DFT results

Compound	Space group	Method	Result
TaNbO5	P2/m	DFT-PBE	unit-cell volume (Z = 2) 243.3 Å³
Ba3Sb2O8	R-3m	DFT-r2SCAN	unit cell volume (hexagonal axes) 684.3 Å³; number of atoms in the cell 39
Hg3S2Te	I4/mmm	MACE-MPA-0 (machine-learned potential)	unit cell volume 295.2 Å³; number of atoms in the cell 12
KVN2	Fd-3m	SCAN+rVV10	volume of the unit cell (32 atoms) 551.2 Å³
Ba2CoWO6	Fm-3m	RPBE	unit cell volume (40 atoms) 561.2 Å³
CuInZrS3	Cmcm	DFT-r2SCAN	unit cell volume (Z = 4) 506.9 Å³; volume per atom 21.12 Å³
Ni8GeSi7	Pm	DFT-PBEsol	cell volume V 191.7 Å³; number of formula units Z 1
Y2Pt2Sn	P4/mbm	DFT-r2SCAN	cell volume V 219.4 Å³; number of atoms in the cell 10